Computed values

Calculations on C<sub>6</sub>H<sub>5</sub>ClN<sub>2</sub> (space group P-1, triclinic) with r2SCAN+D3(BJ) yield a unit cell volume (28 atoms) of 316.4 Å³.

With r2SCAN meta-GGA, we obtain for NaTl3(SeO4)2 (space group P-3m1) a volume of the conventional unit cell (Z = 1) of 238.4 Å³.

With r2SCAN meta-GGA, we obtain for Ba<sub>2</sub>La<sub>3</sub>N<sub>3</sub>O<sub>3</sub>Sr (space group Cm, monoclinic) a unit cell volume of 465.0 Å³, a number of atoms in the cell of 24 and a volume per atom of 19.37 Å³.

Calculations on ZrCo2Ag (space group Pmma) with r2SCAN meta-GGA yield a conventional cell volume of 123.4 Å³ and a number of atoms in the cell of 8.

Calculations on CuMo<sub>3</sub>RhTi<sub>3</sub> (space group R3, rhombohedral) with r2SCAN meta-GGA yield a unit cell volume (hexagonal axes) of 361.1 Å³ and a number of atoms in the cell of 24.

With r2SCAN meta-GGA, we obtain for La<sub>2</sub>SbTe<sub>3</sub> (space group P4/nmm, tetragonal) a unit cell volume (12 atoms) of 383.7 Å³ and a volume per atom of 31.98 Å³.

With MACE-MPA-0 (machine-learned potential), we obtain for O<sub>4</sub>Zn<sub>3</sub> (space group Fd-3m, cubic) a unit-cell volume of 620.5 Å³ and a number of formula units Z of 8.

With DFT (PBEsol), we obtain for O<sub>3</sub>SnSr (space group Imma, orthorhombic) a volume of the conventional unit cell (Z = 4) of 265.8 Å³.